Calculated properties

LaCuAl3 in I4mm (pair: Al Cu) was studied in PET-MAD, in a cluster expansion on structures that the potential relaxed and DFT didn't (remark: not scaled to DFT), where its ordering energy by a learned potential's cluster expansion, scaled to DFT equals 69 meV per atom.